AgZr2Sn in No. 139
functional: DFT (r2SCAN)
product of resistivity and electron mean free path in the ab plane: 10.60 10⁻¹⁶ Ω m²

ScAgGa in No. 187
functional: DFT (r2SCAN)
product of resistivity and electron mean free path in the ab plane: 16.39 10⁻¹⁶ Ω m²
ρ_0 × λ (∥ c): 6.368 10⁻¹⁶ Ω m²